At the r²SCAN + SOC level, Ag(C4H4N2)(NO2) in C2/c shows an intrinsic thermopower along the most conductive direction at 900 K of 115 μV K⁻¹, a 900 K undoped thermopower along the axis of second-highest σ of -824 μV K⁻¹ and an undoped Seebeck coefficient along the third-best conducting direction at 900 K of -766 μV K⁻¹.